crystal	symmetry	functional	result
monoclinic Hf$_{5}$Fe$_{2}$Cu	Cm	r²SCAN	unit cell volume (80 atoms) 1425 Å³
ZnPt5P	P4/mmm	GGA-PBEsol	cell volume V (Z = 1) 103.4 Å³; volume per atom 14.78 Å³